Calculated properties

crystal, symmetry, system, method, remark, result
LiCl·H2O, Cmcm, V_O, DD-RSH-CAM, further charges may be stable, (2+/0) defect level above the top of the valence band 3.54 eV; (2+/0) defect level below the bottom of the conduction band 5.70 eV
VTiO3, R-3, -, "hybrid HSE06, quasi-harmonic to first order", -, "average linear thermal expansion coefficient at 300 K (HSE06) 6.4 10⁻⁶/K; HSE06 mean CLTE, 300 K to 1000 K 7.8 10⁻⁶/K; HSE06 Grüneisen parameter γ at 300 K 1.17; rate of pressure rise with temperature at constant volume (HSE06, 300 K) 3.46 MPa/K"
C12H8O2S, P21, -, r²SCAN+rVV10, -, formation energy relative to the convex hull 215 meV atom⁻¹; cohesive energy 5.34 eV/atom; theoretical density 1.50 g/cm³
SiGe, -, "Au migration by the interstitial mechanism, ordered zinc-blende, charge +1", RPA+ on HSE06's orbitals, -, migration barrier in all three dimensions 0.30 eV
CoMn3Ti2, P63/mmc, no spin, DFT (r2SCAN), -, volume per atom 12.2 A^3/atom
VTaCu6Te8, P-4m2, -, r²SCAN with spin–orbit coupling, -, energy separation of the spin-split valence bands 0.00 meV; conduction-band spin splitting 0.00 meV
AlGaSb2, I-42d, "(001)-oriented surface, half a plane of Sb termination above GaAl, from the bulk band edges", hybrid DFT (HSE06), -, surface IP 5.07 eV
Zr4ON, I41md, "(110)-oriented surface, half a plane of ON termination above 2 Zr", DFT (r2SCAN), -, workfunction 4.08 eV